r2SCAN meta-GGA predicts that BaGeIn3 (I4mm) has a unit cell volume of 287.1 Å³, a number of formula units Z of 2 and a volume per atom of 28.71 Å³.
r2SCAN meta-GGA predicts that Pt3Pb3Se5Te (P3m1) has a unit cell volume (Z = 1) of 290.4 Å³ and a volume per atom of 24.20 Å³.
SevenNet-0 (machine-learned potential) gives C4FeZn3 (Immm) (remark: doubtful: it relaxed to a cell whose proportions differ from the given one's by over 8%) a unit cell volume of 160.7 Å³, a number of formula units Z of 2 and a volume per atom of 10.04 Å³.
SOGGA11 gives Mg3BN3 (magnesium boron nitride) (P4/mmm) a unit cell volume of 74.72 Å³ and a number of atoms in the cell of 7.
GGA-PBEsol predicts that Fe2GeO4 (Fd-3m) has a unit cell volume (56 atoms) of 579.6 Å³.
PBE0 gives In2Ga3As4Sb (R3m) a unit cell volume (hexagonal axes, 30 atoms) of 787.4 Å³.
SevenNet-0 (machine-learned potential) gives BGe2Nb (R3m) a unit cell volume (hexagonal axes) of 181.7 Å³ and a number of atoms in the cell of 12.
r²SCAN+rVV10 gives BaS·6H2O (Pmm2) a unit cell volume (20 atoms) of 173.2 Å³ and a volume per atom of 8.660 Å³.
r2SCAN meta-GGA gives AcK2O6Pu (P21/c) a unit cell volume of 342.6 Å³, a number of formula units Z of 2 and a volume per atom of 17.13 Å³.
r2SCAN meta-GGA gives SrCu4As2 (R-3m) a unit cell volume (hexagonal axes) of 353.4 Å³ and a number of atoms in the cell of 21.
r²SCAN+rVV10 gives F4GeMn (R-3m) a unit cell volume (hexagonal axes, Z = 3) of 222.7 Å³.
r2SCAN meta-GGA predicts that PdPt2Sb2 (R-3m) has a unit cell volume (hexagonal axes) of 299.1 Å³, a number of formula units Z of 3 and a volume per atom of 19.94 Å³.